Computed values

triclinic C3H9AsN6O4 (P-1, no. 2) | r²SCAN+rVV10 | bulk modulus: 24 GPa
orthorhombic LaBiO3 (Pnma, no. 62) | DFT (r2SCAN) | bulk modulus: 93 GPa
PbSiGe2 (Pmm2), on the lattice of SnSiGe2 | DFT-PBEsol | bulk modulus: 68 GPa
hexagonal LaPd3In2 (P6/mmm, no. 191) | DFT (r2SCAN) | bulk modulus: 107 GPa